Compound	Symmetry	Functional	Remark	Result
NaMnF4	No. 65	PBEsol	another spin order may be lower	net magnetic moment 4.00 μB per formula unit
FePt2Ni	No. 47	AM05	-	magnetic moment per formula unit 4.10 μB
TcMnAs	No. 189	r2SCAN	-	magnetic moment per formula unit 3.9 μB
PbGeTeO6	P312	r²SCAN+rVV10	-	net magnetic moment 0.00 μB per formula unit
La2CBr2	No. 164	r²SCAN+D4	-	total spin moment 0.00 μB per formula unit
Ta3MnFe8Al4	No. 221	r2SCAN	-	net magnetic moment 0.00 μB per formula unit
Mn2Se3	No. 167	BEEF-vdW	-	total magnetic moment 0.00 μB/formula unit
Mg7NiMo16O32	Cmm2	r²SCAN+U	the magnetic order is undecided	net magnetic moment 0.00 μB per formula unit
MoTe2O7	P21/c	r2SCAN	-	magnetic moment 0.00 μB/formula unit
CuNi3O6	No. 65	r2SCAN	-	magnetic moment 0.97 μB per formula unit
RbAg2FeV2O8	No. 147	r²SCAN+U	-	total magnetic moment 0.00 μB/formula unit
Gd3Rh2B2N3	No. 139	r2SCAN	the magnetic order is undecided	magnetic moment per formula unit 0.00 μB
Cs2Si2S5	No. 215	PBE	-	magnetic moment 0.00 μB per formula unit
CsYSe2	No. 166	r²SCAN+rVV10	-	magnetic moment per formula unit 0.00 μB
CoRh3	No. 221	r2SCAN	-	total magnetic moment per formula unit 3.8 μ_B
PtS	R-3m	r²SCAN+rVV10	-	total spin moment per formula unit 0.00 μB
Y3Te2S	No. 12	r²SCAN+rVV10	-	net moment 0.00 μB/formula unit
Cr5B4	No. 71	r2SCAN	-	total magnetic moment 0.40 μB/formula unit
Bi8Ni8O23	Pmn21	r2SCAN	-	magnetic moment per formula unit 0.00 μB
Cs4KF5	No. 166	HSE06	-	magnetic moment 0.00 μB per formula unit
LiBe4BN4	No. 166	r2SCAN	-	total spin moment per formula unit 0.00 μB
HfRu3	Cmcm	r2SCAN	-	magnetic moment 0.00 μB/formula unit
Tb2FeCo2	No. 64	r2SCAN	4f moments left out	total spin moment 0.00 μB per formula unit
LiRuB	Fddd	r2SCAN	-	total magnetic moment per formula unit 0.00 μB
SrCuO	No. 63	r2SCAN	-	total magnetic moment per formula unit 0.00 μB
TeO3	No. 227	HSE06	-	total spin moment 0.00 μB per formula unit
CuCo2CrO4	No. 12	LDA	another spin order may be lower	total spin moment per formula unit 4.08 μB
Ta5CrC6	Cmmm	PBE	another spin order may be lower	net moment per formula unit 1.94 μB
ZnIn4P4S	No. 160	HSE06+D3	-	total magnetic moment per formula unit 0.00 μB
ThSi	No. 225	PBEsol	-	magnetic moment 0.00 μB/formula unit
CoAuCu3In	No. 156	PBEsol	another spin order may be lower	net magnetic moment 1.31 μB per formula unit
Tl2WO4	No. 216	r²SCAN+rVV10	-	magnetic moment per formula unit 0.00 μB